hybrid DFT (HSE06) gives As on N's site next to C on Ga's site in wurtzite GaN in P63mc (remark: As_N–C_Ga(+5) may not be converged; As_N–C_Ga can rearrange into a lower defect; shallow levels aren't counted) a highest stable charge of 5 e.
r2SCAN+rVV10 predicts that La3AuO in Cmcm has a mean Bader basin volume (La) of 25.5 Å³, a mean Bader basin volume (Au) of 34.6 Å³ and a mean Bader basin volume (O) of 13.5 Å³.
r2SCAN+rVV10 gives a-B77C12Si6N5 (mass density 1.938 g cm⁻³) (remark: a learned potential made the glass) a harmonic heat capacity (100 K) of 0.203 J/(g K), a harmonic heat capacity (150 K) of 0.433 J/(g K), a harmonic heat capacity (200 K) of 0.674 J/(g K), a harmonic heat capacity (250 K) of 0.894 J/(g K), a harmonic heat capacity (300 K) of 1.08 J/(g K) and a harmonic heat capacity (400 K) of 1.37 J/(g K).
DFT (PBEsol) gives Ga4SbBi3 in P-43m a density of states within about 0.2 eV of the Fermi level of 0.074 states/eV per atom.